First-principles data

Crystal  Space group  Functional  Result
cubic ZnRh₂Mg  Fm-3m  r2SCAN  mean Mg Bader volume 4.9 Å^3; mean Rh Bader volume 19.6 Å^3; mean Zn Bader volume 11.6 Å^3
La6P3OS2  C2/m  r²SCAN+rVV10  mean La Bader volume 22.3 Å^3; mean P Bader volume 30.8 Å^3; mean O Bader volume 17.8 Å^3; mean S Bader volume 27.7 Å^3
monoclinic Nb₁₀LiO₁₈  P2₁/c  r2SCAN  mean Li Bader volume 5.1 Å^3; mean Nb Bader volume 10.9 Å^3; mean O Bader volume 13.4 Å^3
TaNbWMo3  P21/m  r2SCAN  mean Ta Bader volume 15.9 Å^3; mean Nb Bader volume 15.3 Å^3; mean W Bader volume 17.5 Å^3; mean Mo Bader volume 16.5 Å^3
Ba5AuZn4  P4/mmm  r2SCAN  mean Ba Bader volume 30.6 Å^3; mean Au Bader volume 37.9 Å^3; mean Zn Bader volume 36.2 Å^3
rhombohedral RuLiF₆  R-3  r2SCAN  mean Li Bader volume 3.0 Å^3; mean Ru Bader volume 9.3 Å^3; mean F Bader volume 14.4 Å^3
Y4Ir3Ge  Pmm2  r2SCAN  mean Y Bader volume 15.5 Å^3; mean Ir Bader volume 29.2 Å^3; mean Ge Bader volume 25.3 Å^3
cubic IrV₆As  Pm-3  r2SCAN  mean V Bader volume 10.9 Å^3; mean Ir Bader volume 22.5 Å^3; mean As Bader volume 19.0 Å^3
orthorhombic HgLiNa₂Cl₅  Cmc2₁  r²SCAN+rVV10  mean Na Bader volume 10.1 Å^3; mean Li Bader volume 3.5 Å^3; mean Hg Bader volume 19.4 Å^3; mean Cl Bader volume 31.7 Å^3
tetragonal In₂ZnCsBr₅  I4/mcm  r²SCAN+rVV10  mean Cs Bader volume 35.8 Å^3; mean Zn Bader volume 13.6 Å^3; mean In Bader volume 29.5 Å^3; mean Br Bader volume 36.5 Å^3
AuAlTe2  P-1  r²SCAN+rVV10  mean Au Bader volume 25.9 Å^3; mean Al Bader volume 7.0 Å^3; mean Te Bader volume 41.4 Å^3
Ti3AgN  Cmcm  r2SCAN  mean Ti Bader volume 11.5 Å^3; mean Ag Bader volume 24.9 Å^3; mean N Bader volume 11.8 Å^3
orthorhombic AlSr₂Ge₃  Pnma  r2SCAN  mean Sr Bader volume 20.0 Å^3; mean Al Bader volume 12.0 Å^3; mean Ge Bader volume 34.0 Å^3
rhombohedral Nb₆ZrK₂Cl₁₈  R-3  r2SCAN  mean K Bader volume 23.0 Å^3; mean Zr Bader volume 14.0 Å^3; mean Nb Bader volume 14.1 Å^3; mean Cl Bader volume 27.3 Å^3
monoclinic CrTl₂RbCl₆  P2₁/c  r²SCAN+U+rVV10  mean Rb Bader volume 27.1 Å^3; mean Tl Bader volume 31.5 Å^3; mean Cr Bader volume 9.2 Å^3; mean Cl Bader volume 30.4 Å^3
tetragonal Ru₄Hf₅Sc  P4/mmm  r2SCAN  mean Sc Bader volume 14.2 Å^3; mean Hf Bader volume 16.2 Å^3; mean Ru Bader volume 21.5 Å^3
monoclinic VRbFrS₃  C2/m  r²SCAN+rVV10  mean Fr Bader volume 42.8 Å^3; mean Rb Bader volume 28.6 Å^3; mean V Bader volume 10.4 Å^3; mean S Bader volume 35.9 Å^3
Rb4Hg3Cl10  I4/mmm  r²SCAN+rVV10  mean Rb Bader volume 29.7 Å^3; mean Hg Bader volume 18.8 Å^3; mean Cl Bader volume 32.2 Å^3
trigonal AuNiAs₂  P-3m1  r2SCAN  mean Ni Bader volume 11.0 Å^3; mean Au Bader volume 20.8 Å^3; mean As Bader volume 18.1 Å^3
monoclinic C₈H₁₇N₃O₄S₂  P2₁  r²SCAN+rVV10  mean C Bader volume 9.9 Å^3; mean H Bader volume 6.1 Å^3; mean O Bader volume 18.0 Å^3; mean N Bader volume 12.6 Å^3; mean S Bader volume 5.4 Å^3
tetragonal MnBiO₄  I4₁md  r²SCAN+U  mean Mn Bader volume 7.8 Å^3; mean Bi Bader volume 13.0 Å^3; mean O Bader volume 13.1 Å^3
rhombohedral RhBiO₃  R3c  r2SCAN  mean Bi Bader volume 17.0 Å^3; mean Rh Bader volume 12.0 Å^3; mean O Bader volume 11.0 Å^3
Ba2Mg4Sn3Ge  P-4m2  r2SCAN  mean Ba Bader volume 29.7 Å^3; mean Mg Bader volume 8.3 Å^3; mean Sn Bader volume 51.0 Å^3; mean Ge Bader volume 37.5 Å^3
trigonal C₄H₈CdF₄MoN₂O₄  P3₂21  r²SCAN+rVV10  mean F Bader volume 14.6 Å^3